When indium at the cadmium position (In_Cd) in Cd3Se2S (#9) (Wyckoff position 4a at (0.0, 0.24, 0.51), chemical potentials most favourable to the defect) is calculated with r2SCAN+rVV10 with HSE06 band edges, the defect formation energy at mid-gap is -0.51 eV.
When a hydrogen interstitial (H_i) in beta-platinic oxide (#58) (host decomposition products as atomic reservoirs) is calculated with r2SCAN with HSE06 band edges (remark: further charges may be stable), the defect formation energy at mid-gap is 0.52 eV.
When fluorine at the oxygen position (F_O) in LiGeBO4 (#82) (growth conditions most conducive to defect formation) is calculated with r2SCAN with HSE06 band edges (remark: further charges may be stable), the defect formation energy at mid-gap is 1.14 eV.
When lithium at the magnesium position (Li_Mg) in Mg2NbN3 (#15) (growth conditions most conducive to defect formation) is calculated with r2SCAN with HSE06 band edges, the defect formation energy at mid-gap is 0.95 eV.
When nitrogen at the selenium position (N_Se) in Ag2BeSnSe4 (#82) (growth conditions most conducive to defect formation) is calculated with r2SCAN+rVV10 with HSE06 band edges, the defect formation energy at mid-gap is 2.78 eV.
We ran r2SCAN+rVV10 with HSE06 band edges on a hydrogen interstitial (H_i) in Bi3GaS6 (#36) (growth conditions most conducive to defect formation) and found that its defect formation energy at mid-gap is 0.61 eV.
When a hydrogen self-interstitial (H_i) in collinsite (Ca2Mg(PO4)2·2H2O) (growth conditions most conducive to defect formation) is calculated with r2SCAN with HSE06 band edges, the defect formation energy at mid-gap is 1.77 eV.
When aluminum at the germanium position (Al_Ge) in Cu2GeS3 (copper germanium sulphide) (#44) (growth conditions most conducive to defect formation) is calculated with r2SCAN with HSE06 band edges, the defect formation energy at mid-gap is 0.40 eV.
When a vacancy on the mercury sublattice (V_Hg) in HgBeSe2 (#33) (growth conditions most conducive to defect formation) is calculated with r2SCAN with HSE06 band edges (remark: further charges may be stable), the defect formation energy at mid-gap is 0.91 eV.
When beryllium at the boron position (Be_B) in Ba4B2ON4 (#64) (growth conditions most conducive to defect formation) is calculated with r2SCAN with HSE06 band edges (remark: further charges may be stable), the defect formation energy at mid-gap is 1.08 eV.
We ran r2SCAN with HSE06 band edges on lithium at the magnesium position (Li_Mg) in huntite CaMg3(CO3)4 (growth conditions most conducive to defect formation) and found that its defect formation energy at mid-gap is -0.54 eV.
When a tellurium antisite on the sulfur site (Te_S) in Mg2TeS (#156) (growth conditions most conducive to defect formation) is calculated with r2SCAN+rVV10 with HSE06 band edges (remark: Its formation energy is below zero at every Fermi level, so either the crystal takes up this defect in bulk, or a competing phase that would limit it isn't listed), the defect formation energy at mid-gap is -0.35 eV.
We ran r2SCAN with HSE06 band edges on chlorine at the oxygen position (Cl_O) in Y2ZnO4 (#12) (4i, frac. coords. 0.3 0 0.93, growth conditions minimizing the defect's E_form) and found that its defect formation energy at mid-gap is 0.67 eV.
We ran r2SCAN with HSE06 band edges on nitrogen at the sulfur position (N_S) in Ag4CdSi2S7 (#9) (Wyckoff position 4a at (0.24, 0.18, 0.85), chemical potentials most favourable to the defect) (remark: further charges may be stable) and found that its defect formation energy at mid-gap is 1.42 eV.
When a vacancy on the boron sublattice (V_B) in Ba2Sc2(B2O5)(BO3)2 (#15) (at (0.05, 0.33, 0.91), Wyckoff 8f, defect E_form minimized over allowed chemical potentials) is calculated with r2SCAN with HSE06 band edges, the defect formation energy at mid-gap is 2.80 eV.
When a selenium antisite on the mercury site (Se_Hg) in MgHgSe2 (#156) (growth conditions most conducive to defect formation) is calculated with r2SCAN+rVV10 with HSE06 band edges (remark: further charges may be stable), the defect formation energy at mid-gap is 1.55 eV.